AlB₄N₅ (I4̄) was studied in HSE06, where its unit cell volume (Z = 2) equals 132.5 Å³. TaMo3S8 (Imm2) was studied in GFN1-xTB (tight binding) (remark: doubtful: it relaxed to a cell whose proportions differ from the given one's by over 8%), where its cell volume (Z = 2) equals 417.8 Å³.